DFT results

| compound | symmetry | method | result |
|---|---|---|---|
| Ba2Hf2P3F3 | P-6m2 | DFT (PBE) | conventional cell volume (10 atoms) 241.9 Å³; volume per atom 24.19 Å³ |
| hafnium titanium nitride HfTiN | Cmmm | r2SCAN meta-GGA | conventional cell volume (12 atoms) 165.7 Å³ |
| BaPO3 | Fm-3m | r2SCAN meta-GGA | conventional cell volume 478.7 Å³; number of formula units Z 8 |
| TiAu4Al intermetallic | Cmmm | r2SCAN+SOC | conventional cell volume (12 atoms) 197.3 Å³; volume per atom 16.44 Å³ |
| Ag6Al5 intermetallic | P1 | r2SCAN meta-GGA | conventional cell volume 180.6 Å³; number of formula units Z 1 |
| HgMgZnSe3 | P1 | MACE-MPA-0 (machine-learned potential) | conventional cell volume 162.7 Å³; number of formula units Z 1 |
| PdAu3In2 intermetallic | C2/m | DFT (PBEsol) | conventional cell volume (24 atoms) 435.9 Å³ |
| hafnium niobium silicide HfNbSi2 | Pmmm | DFT (PBEsol) | conventional cell volume 64.66 Å³; number of formula units Z 1 |
| YGeNO2 | Imma | SevenNet-l3i5+D3(BJ) (machine-learned potential) | conventional cell volume 218.9 Å³; number of formula units Z 4 |
| dicyanogen (C2N2) | Pbca | r2SCAN meta-GGA | conventional cell volume (Z = 4) 281.1 Å³ |
| Mg2Al2Se3Te2 | P-3m1 | PBEsol+D3(BJ) | conventional cell volume (Z = 1) 220.4 Å³ |
| Sn5SSe4 | R-3m | PET-OMAD-S (machine-learned potential) | conventional cell volume (hexagonal axes) 772.2 Å³; number of atoms in the cell 30; volume per atom 25.74 Å³ |
| cesium silver carbide CsAgC2 | P42/mmc | HSE06 hybrid DFT | conventional cell volume 250.9 Å³; number of formula units Z 2 |
| lead tin telluride Pb2SnTe4 | Ama2 | MACE-MPA-0 (machine-learned potential) | conventional cell volume 1055 Å³; number of atoms in the cell 28; volume per atom 37.66 Å³ |
| NaNbTeS | P63mc | r2SCAN meta-GGA | conventional cell volume (Z = 2) 172.3 Å³; volume per atom 21.54 Å³ |
| CsLiPt4Al8 intermetallic | R-3m | r2SCAN meta-GGA | conventional cell volume (hexagonal axes) 808.5 Å³; number of atoms in the cell 42 |
| MnAl2Si | P63/mmc | r2SCAN+rVV10 | conventional cell volume 108.6 Å³; number of atoms in the cell 8 |
| lanthanum silver arsenide La2AgAs | Cmcm | r2SCAN meta-GGA | conventional cell volume 484.4 Å³; number of atoms in the cell 16 |
| H4Si3O4 | P21 | r2SCAN+D4 | conventional cell volume 270.2 Å³; number of formula units Z 2 |
| nickel cobalt telluride Ni2CoTe2 | C2 | r2SCAN meta-GGA | conventional cell volume 179.1 Å³; number of atoms in the cell 10 |
| TaW3S3Se5 | P3m1 | GFN1-xTB (tight binding) | conventional cell volume 214.7 Å³; number of atoms in the cell 12 |
| palladium dioxide (PdO2) | Pnnm | r2SCAN meta-GGA | conventional cell volume 62.70 Å³; number of atoms in the cell 6; volume per atom 10.45 Å³ |
| MgTaIrZn intermetallic | F-43m | DFT (PBEsol) | conventional cell volume (Z = 4) 245.6 Å³; volume per atom 15.35 Å³ |
| Sc4C2SbP | P-6m2 | HSE06 hybrid DFT | conventional cell volume 134.9 Å³; number of atoms in the cell 8 |
| Ti2AgAu intermetallic | P4mm | r2SCAN meta-GGA | conventional cell volume (Z = 1) 67.28 Å³; volume per atom 16.82 Å³ |
| Cs4CuGe2O7 | P-1 | r2SCAN+U | conventional cell volume (14 atoms) 308.7 Å³ |
| Sr3Ga2O5Cl2 | I4/mmm | r2SCAN meta-GGA | conventional cell volume (Z = 2) 368.4 Å³ |
| In3Sb2As | C222 | SevenNet-l3i5 (machine-learned potential) | conventional cell volume 820.6 Å³; number of atoms in the cell 24 |
| Ge5SSeTe3 | Cm | r2SCAN meta-GGA | conventional cell volume 518.9 Å³; number of formula units Z 2 |
| SrCa intermetallic | P4/mmm | DFT (PBE) | conventional cell volume 96.58 Å³; number of formula units Z 1; volume per atom 48.29 Å³ |
| cubic perovskite calcium hafnate | Pm-3m | DFT (PBE) | conventional cell volume (Z = 1) 69.99 Å³ |
| strontium uranium nitride Sr3UN4 | Fmm2 | r2SCAN meta-GGA | conventional cell volume 563.5 Å³; number of formula units Z 4 |